First-principles data

Crystal & Symmetry & Case & Theory & Remark & Result \\
\hline
AgIn$_2$AsS$_2$ & I$\bar{4}$m2 & conduction-band electrons & r²SCAN+SOC & The undoped crystal's own electrons and holes change the coefficient by 10 μV/K or more up to 10¹⁸ per cm³ at 600 K and up to 10¹⁹ at 900 K, and the second set's often at heavier doping and lower temperature too. Those values hang on the gap, and on giving electrons and holes the same relaxation time. r2SCAN usually makes a gap too narrow. HSE06 gives these bands a gap of 0.77 eV & thermoelectric power at 300 K and a carrier density of 1e+18 cm⁻³ -163 uV/K; thermoelectric power at 300 K and a carrier density of 1e+19 cm⁻³ -58 uV/K \\
cubic GaAs (100)/cubic GaP (100) stack, lattice match 2 & - & - & r²SCAN+rVV10 & - & shortest interatomic distance across the interface 2.35 Å \\
Ru$_2$B$_3$ & P6$_3$/mmc & Pd substituting for Ru, 1 in 16 & DFT-r2SCAN & - & density of states N(E) averaged over approximately E$_F$ ± 0.4 eV 0.215 states/eV per atom \\
In$_3$Ga$_5$N$_8$ & Pm & neutral N self-interstitial, 32-atom cell & DFT-PBEsol & doubtful & calculated largest eigenvalue gap in the neighborhood of the Fermi level 0.463 eV \\
HfTi$_5$N$_6$ & P$\bar{6}$m2 & - & PET-MAD-S 1.6 (machine-learned potential) & - & atomic volume 9.8 Å3/atom \\
CdSeF$_6$ & R$\bar{3}$ & - & DFT-HSE06 & - & calculated E$_g$ (direct) 5.28 eV; calculated E$_{gap}$ with SO coupling 4.79 eV \\
Ba3Mg2Cu2As4 & P-3m1 & - & DFT-PBEsol & - & atomic volume 25.1 Å3/atom \\
LaCoB$_4$ & Pbam & - & DFT-r2SCAN & the magnetic order is undecided & magnetization M 0.17 μB/atom \\
AlHf$_4$N$_3$ & P6$_3$/mmc & - & DFT-PBEsol & - & B$_0$ 206 GPa \\
alpha-ferric oxyhydroxide & - & at 600 K & r²SCAN+U & - & phonon frequency below which 50% of the heat is carried for a grain size of 100 nm 117 cm-1; phonon frequency below which 90% of the heat is carried for a grain size of 100 nm 276 cm-1 \\
In$_6$Se$_7$ & P2$_1$/m & conduction-band electrons & HSE06+SOC & - & (PF/τ)_max (300 K) 5.3 ×10¹⁰ W/(m K² s); (PF/τ)_max (600 K) 17 ×10¹⁰ W/(m K² s); (PF/τ)_max (900 K) 29 ×10¹⁰ W/(m K² s) \\
Cs$_2$SF$_6$ & P$\bar{3}$m1 & - & DFT-r2SCAN & - & calculated E$_g$ (direct) 4.28 eV \\
Eu2H3I & P-3m1 & - & DFT-r2SCAN & - & E$_f$ -1.00 eV/atom \\
InGaF$_6$ & R$\bar{3}$ & at 600 K & DFT-r2SCAN & - & phonon frequency at which cumulative κ$_{lat}$ reaches 50% of the total 56 cm-1; phonon frequency at which cumulative κ$_{lat}$ reaches 90% of the total 201 cm-1 \\
WFe$_2$B & Cmcm & - & DFT-r2SCAN & - & electronic DOS at the Fermi energy 0.42 per eV per atom \\
Pt$_5$Ag$_3$ & Cm & neutral O interstitial defect, 32-atom cell & HSE03 & - & density of states N(E) averaged over approximately E$_F$ ± 0.4 eV 0.550 states/eV per atom \\
Ge$_7$Si$_{25}$ & P1 & Al substituting for Ge, site 1a at 1.0 0.99 0.25, in the growth that favours it most & r²SCAN with HSE06 band edges & - & defect formation energy ΔH$_D$,q (q = 0, E$_F$ = E$_V$) 1.01 eV; defect formation energy ΔH$_D$,q (q = -1, E$_F$ = E$_V$) 1.04 eV \\
BaAt$_3$ & P2$_1$/m & - & r²SCAN+rVV10 & - & atomic volume 46.6 Å3/atom \\
IrAl$_3$ (100) & P4$_2$/mnm & 16.3 Å film & v2-sregTM & - & density of states N(E) averaged over approximately E$_F$ ± 0.2 eV 0.355 states/eV per atom \\
TiRh$_3$ & Pm$\bar{3}$m & +3% uniaxial strain along [111] & HSE03 & - & lowest Γ-point phonon frequency excluding acoustic modes (imaginary reported as negative) 139.7 cm-1 \\
TaWGe$_2$Si$_2$ & C2/m & - & PET-MAD-S 1.6 (machine-learned potential) & - & B$_0$ 166 GPa \\
lead(II) iodate & Pbcn & - & r²SCAN+rVV10 & - & O a-axis RMS displacement at 298 K 0.114 Å; rms displacement of O along the b axis at 298 K 0.120 Å; u$_{rms}$ of O along c at 298 K 0.118 Å \\
defect chalcopyrite zinc gallium selenide & - & - & DFT-r2SCAN & - & CBM effective mass 0.18 m₀ \\
ZrSiC2 & P63mc & - & PET-OMAD-S (machine-learned potential) & - & elastic stiffness constant C$_{44}$ 32.43 GPa; Poisson's ratio (Voigt–Reuss–Hill average) 0.338; v$_L$ (polycrystal) 7.229 km s⁻¹; transverse sound velocity v$_t$ of the polycrystalline aggregate 3.575 km s⁻¹; Debye temperature derived from elastic moduli 505.2 K \\